{"formula": "Hf₃SiC", "sg": "Cmcm", "xc": "r2SCAN", "average Bader volume of Hf [Å^3]": 14.8, "average Bader volume of Si [Å^3]": 23.6, "average Bader volume of C [Å^3]": 14.0}
{"formula": "LiNbO3-type ZnSnO₃", "sg": "R3c", "case": "substitutional palladium impurity at the zinc site (Pd_{Zn}), 1 of 8 replaced", "xc": "optB88-vdW", "remark": "doubtful", "calculated largest Eg near the Fermi energy [eV]": 0.845, "experimental value": "undoped ZnSnO3 (R3c): band gap = 3.4 eV"}
{"formula": "Ag2Ga2Te3S", "sg": "C2", "xc": "r2SCAN+rVV10 and r2SCAN", "46 component of the elastic stiffness tensor in Voigt notation [GPa]": -1.0}
{"formula": "BiSbS₄", "sg": "P1", "case": "P1 chemical order, 50% hetero-pairs", "xc": "rev-vdW-DF2", "formation energy [eV/atom]": -0.4}
{"formula": "MnP₃O₉", "sg": "Cc", "xc": "r2SCAN+U", "remark": "the magnetic order is undecided", "magnetic moment per atom [μB per atom]": 0.1}
{"formula": "CaZnO₂", "sg": "Pnma", "case": "n-type carriers", "xc": "r2SCAN+SOC", "(PF/τ)_max (300 K) [×10¹⁰ W/(m K² s)]": 2.5, "(PF/τ)_max (600 K) [×10¹⁰ W/(m K² s)]": 6.9, "(PF/τ)_max (900 K) [×10¹⁰ W/(m K² s)]": 12}
{"formula": "1T-ZrS₂", "case": "substitutional scandium impurity at the zirconium site (Sc_{Zr})", "xc": "r2SCAN+rVV10 with HSE06 band edges", "charge-state transition level (−/0) referenced to the VBM [eV]": 0.02, "charge-state transition level (−/0) under the CBM [eV]": 1.65}
{"formula": "cubic AlSb(100) on a tetragonal BaO₂(001) substrate", "xc": "r2SCAN+rVV10", "work of separation (WoS) [J m⁻²]": 1.89, "closest atomic contact across the interface [Å]": 1.73, "interfacial dipole [eV]": 0.95}
{"formula": "Tl₂NiBr₅", "sg": "I4mm", "xc": "r2SCAN+U+rVV10", "VB effective density of states at 300 K [cm^-3]": 4.5e+19, "energy separation to the next valence band of the same spin [eV]": 0.00, "magnitude of the VBM offset between spin channels [eV]": 0.14}
{"formula": "Ni₂Pd₂Zn₃", "sg": "R3̄m", "xc": "r2SCAN", "reflectivity (450 nm) [%]": 50, "reflectivity (550 nm) [%]": 54, "reflectivity (633 nm) [%]": 62, "reflectivity (650 nm) [%]": 62}
{"formula": "NbW3S8", "sg": "Pm", "xc": "rVV10", "bulk elastic modulus [GPa]": 59}
{"formula": "NbFe₂B₄", "sg": "Immm", "xc": "r2SCAN", "ρλ along the worst axis [×10⁻¹⁶ Ω m²]": 19.3}